| crystal | space group | functional | result |
|---|---|---|---|
| NdAlO3 | R-3c, rhombohedral | DFT (r2SCAN) | unit cell volume (hexagonal axes) 318.3 Å³; number of atoms in the cell 30 |
| Ba5Ta2O9Cl2 | P6_3/mmc, hexagonal | DFT (r2SCAN) | unit cell volume (Z = 2) 769.3 Å³ |
| Hg2SSe | P3m1 | revTPSS | unit cell volume (4 atoms) 113.1 Å³ |
| FeB3 | P2_1/m, monoclinic | DFT-PBEsol | unit cell volume 57.04 Å³; number of atoms in the cell 8 |
| NbAgIn2 | P4/mmm | r²SCAN+SOC | unit cell volume (Z = 1) 77.33 Å³ |
| Na3In3P2 | Pmmm, orthorhombic | DFT-PBEsol | unit cell volume (8 atoms) 241.4 Å³; volume per atom 30.17 Å³ |
| Cu4Al | P2_13, cubic | DFT-PBEsol | unit cell volume (20 atoms) 243.9 Å³ |
| MoO2 | Pnma | r²SCAN+U | unit cell volume 428.8 Å³; number of atoms in the cell 36 |
| HfTi3V2Ta4C10 | Pm, monoclinic | MACE-MPA-0 (machine-learned potential) | unit cell volume 211.8 Å³; number of formula units Z 1; volume per atom 10.59 Å³ |
| PbNd4Te3 | Cmmm, orthorhombic | DFT (r2SCAN) | unit cell volume (16 atoms) 524.5 Å³; volume per atom 32.78 Å³ |
| LaCu4P2 | R-3m, rhombohedral | DFT (r2SCAN) | unit cell volume (hexagonal axes) 320.9 Å³; number of formula units Z 3 |
| Sc4PtZn2Ga | R-3m, rhombohedral | DFT (r2SCAN) | unit cell volume (hexagonal axes) 436.6 Å³; number of atoms in the cell 24; volume per atom 18.19 Å³ |
| Na3Mg2SbO6 | C2/m, monoclinic | DFT-PBE | unit cell volume (24 atoms) 275.3 Å³ |
| Ta2Nb2Ir | Fmmm | MACE-MPA-0 (machine-learned potential) | unit cell volume 348.9 Å³; number of atoms in the cell 20 |
| La3MnSb | P4mm, tetragonal | DFT (r2SCAN) | unit cell volume 142.9 Å³; number of formula units Z 1 |
| Ag2CuZn | P4mm, tetragonal | PET-MAD-S 1.6 (machine-learned potential) | unit cell volume 59.83 Å³; number of formula units Z 1; volume per atom 14.96 Å³ |